DFT results

formula & space group & method & result \\
\hline
TaTi$_2$RuSi$_4$ & Pmmm & MS2 & cell volume V 114.9 Å³; number of atoms in the cell 8 \\
Ta$_8$Nb$_2$Pt & C2/m & PET-OMat-S (machine-learned potential) & cell volume V 395.2 Å³; number of formula units Z 2; volume per atom 17.96 Å³ \\
hexagonal-diamond Ge & P63/mmc & GFN1-xTB (tight binding) & cell volume V (4 atoms) 97.31 Å³; volume per atom 24.33 Å³ \\
D03-ordered triiron aluminide & - & PW91 & cell volume V (16 atoms) 188.3 Å³; volume per atom 11.77 Å³ \\
NbPt & P63/mmc & MACE-MPA-0 (machine-learned potential) & cell volume V (Z = 2) 76.78 Å³ \\
CsEuTe$_2$ & P6$_3$/mmc & r2SCAN & cell volume V (Z = 2) 340.8 Å³ \\
InAl3P2Sb2 & C2 & LDA & cell volume V (16 atoms) 398.8 Å³ \\
NiFe & C2/m & PET-OMat-S (machine-learned potential) & cell volume V (Z = 4) 90.03 Å³; volume per atom 11.25 Å³ \\
SrCu$_2$Si$_2$ & I4/mmm & PBEsol & cell volume V (Z = 2) 168.1 Å³ \\
SnGe$_3$SeTe$_3$ & R3m & PBEsol & cell volume V (hexagonal axes) 625.9 Å³; number of atoms in the cell 24 \\
FeNiPd7 & Fmm2 & MACE-MPA-0 (machine-learned potential) & cell volume V 526.6 Å³; number of formula units Z 4 \\
MgSn2ZnO4 & Cmmm & r2SCAN & cell volume V 219.3 Å³; number of formula units Z 2 \\
CsRb$_3$Pt$_2$Sb$_4$ & Amm2 & r2SCAN & cell volume V 741.9 Å³; number of atoms in the cell 20 \\
CsCl-type cesium auride & - & r2SCAN & cell volume V (Z = 1) 78.46 Å³ \\
WAl2 & Cmcm & LAK & cell volume V (Z = 4) 183.1 Å³ \\
NbMo3C2N2 & Pm & BLYP & cell volume V (Z = 1) 88.11 Å³ \\
spinel titanium(IV) sulfide & - & PBE & cell volume V 946.8 Å³; number of atoms in the cell 48 \\
BiMn$_2$GaS$_6$ & P2$_1$/m & r2SCAN & cell volume V 431.0 Å³; number of formula units Z 2 \\
CaPb$_2$Nb$_3$O$_9$ & P$\bar{3}$m1 & r2SCAN & cell volume V 197.6 Å³; number of atoms in the cell 15 \\
Ga$_2$Te$_5$ (digallium pentatelluride) & I4/m & PBE & cell volume V (14 atoms) 466.4 Å³ \\
Ti$_3$Ge$_2$Si$_4$ & C222 & optB88-vdW & cell volume V (18 atoms) 273.0 Å³ \\
MgY$_2$ & I4/mmm & SevenNet-0 (machine-learned potential) & cell volume V 176.1 Å³; number of atoms in the cell 6; volume per atom 29.36 Å³ \\
BaPd$_2$S$_4$ & P2$_1$/m & r2SCAN & cell volume V 314.6 Å³; number of formula units Z 2 \\
Sr2BaCa3N2Sb2 & Fmmm & r2SCAN & cell volume V 1052 Å³; number of formula units Z 4 \\